compound & space group & method & result & lab value \\
\hline
wurtzite-kesterite Ag2ZnSiS4 & - & r²SCAN & crystal density 4.36 g cm⁻³; E_hull (compound itself excluded from the hull) -15 meV per atom; cohesive energy 3.58 eV/atom & density = 4.366 g/cm³ (monoclinic, calculated from X-ray cell) \\
AlCu3 & P-6m2, No. 187 & PBEsol & calculated bandgap energy 0.00 eV & - \\